| crystal | symmetry | method | remark | result |
|---|---|---|---|---|
| Hf-Zn compound Hf<sub>6</sub>Zn<sub>7</sub> | R-3m | SevenNet-0 (machine-learned potential) | - | volume of the unit cell (hexagonal axes) 679.1 Å³; number of atoms in the cell 39 |
| Cs2O | R-3m | DFT-LDA | doubtful: it relaxed to a cell whose proportions differ from the given one's by over 8% | volume of the unit cell (hexagonal axes) 266.5 Å³; number of atoms in the cell 9 |
| Bi<sub>2</sub>Sb<sub>2</sub>Te<sub>3</sub> | R-3m | rev-vdW-DF2 | - | volume of the unit cell (hexagonal axes) 701.8 Å³; number of formula units Z 3 |
| BaScSiF | P4/nmm | PET-MAD-S 1.6 (machine-learned potential) | - | volume of the unit cell (8 atoms) 203.9 Å³; volume per atom 25.49 Å³ |